First-principles data

We ran r2SCAN meta-GGA on Ag4VWO8 (space group F-43m) (remark: the magnetic order is undecided) and found that its net magnetic moment is 0.95 μB per formula unit.

We ran r2SCAN meta-GGA on orthorhombic RhLuO3 (space group Pca2_1, no. 29) and found that its net magnetic moment is 0.00 μB per formula unit.

When cubic AlIn7Sb8 (space group F-43m, no. 216) is calculated with r2SCAN+rVV10, the net magnetic moment is 0.00 μB per formula unit.

When monoclinic Mn2F5 (space group Pc, no. 7) is calculated with r2SCAN+U, the net magnetic moment is 0.00 μB per formula unit.

We ran r2SCAN meta-GGA on Mo3Mn3B4 (space group Amm2) and found that its net magnetic moment is 0.00 μB per formula unit.

When cubic TaRuBa2O6 (space group Fm-3m, no. 225) is calculated with DFT (PBE), the net magnetic moment is 1.0 μB per formula unit.

We ran r2SCAN meta-GGA on anti-Th3P4-type La4Sb3 and found that its net magnetic moment is 0.00 μB per formula unit.

When SrBiRuO6 (space group P-31m) is calculated with r2SCAN meta-GGA, the net magnetic moment is 0.00 μB per formula unit.

We ran r2SCAN meta-GGA on Cd4TlP3 (space group P4/mmm) and found that its net magnetic moment is 0.00 μB per formula unit.

When orthorhombic TiCrCuTe4 (space group Ima2, no. 46) is calculated with r2SCAN meta-GGA (remark: another spin order may be lower), the net magnetic moment is 3.06 μB per formula unit.

When orthorhombic Ac2Ge2O7 (space group Cmc2_1, no. 36) is calculated with r2SCAN meta-GGA, the net magnetic moment is 0.00 μB per formula unit.

We ran r2SCAN+U on monoclinic Mo2Ga2BiLuO12 (space group Pc, no. 7) and found that its net magnetic moment is 0.00 μB per formula unit.